| formula | method | remark | vibrational entropy at 300 K [k_B per atom] | zero-point energy [meV/atom] |
|---|---|---|---|---|
| Ta₂O₅-TiO₂ glass (46.2 mol% TiO₂, balance Ta₂O₅) | r²SCAN+rVV10 | a learned potential made the glass | 2.33 | 72.7 |
| ZnO-GeO₂ glass (28 mol% GeO₂, balance ZnO) | r²SCAN+rVV10 | a learned potential made the glass | 2.67 | 65.0 |
| K₂O-doped SiO₂ glass (17.6 mol% K₂O) | r²SCAN+rVV10 | a learned potential made the glass; the cells have voids | 2.18 | 91.9 |
| HfO₂-Sc₂O₃ glass (33.3 mol% Sc₂O₃, balance HfO₂) | r²SCAN+rVV10 | a learned potential made the glass | 2.30 | 68.1 |
| In₀.₃₈Zn₀.₃₆Ga₀.₂₆O₁.₃₂ glass | r²SCAN+rVV10 | a learned potential made the glass | 2.66 | 61.9 |
| Al₂O₃-CaO-B₂O₃-SiO₂ glass (27.2 mol% CaO, 12.8 mol% SiO₂ and 11.2 mol% B₂O₃, balance Al₂O₃) | r²SCAN+rVV10 | a learned potential made the glass | 1.76 | 93.4 |
| Se₃₇Ge₃₀Te₁₈Sb₁₅ glass | r²SCAN+rVV10 | a learned potential made the glass | 5.26 | 23.3 |
| B₀.₅₉N₀.₃H₀.₁₁ glass (ρ = 1.821 g/cm³) | r²SCAN+rVV10 | a learned potential made the glass | 0.896 | 151 |
| Si₀.₆₂B₀.₁₇Y₀.₁₁Al₀.₁OxNy glass (N/(N+O) = 0.2) | r²SCAN+rVV10 | a learned potential made the glass | 1.61 | 105 |
| Hf₀.₇₁Ti₀.₂₉O₂ glass | r²SCAN+rVV10 | a learned potential made the glass | 2.32 | 70.1 |
| SiO₂-ZrO₂-Al₂O₃ glass (17.3 mol% ZrO₂ and 8.1 mol% Al₂O₃, balance SiO₂) | r²SCAN+rVV10 | a learned potential made the glass | 1.82 | 96.7 |
| non-crystalline Co₇₇Ta₁₂B₁₁ | DFT-r2SCAN | a learned potential made the glass | 3.45 | 41.3 |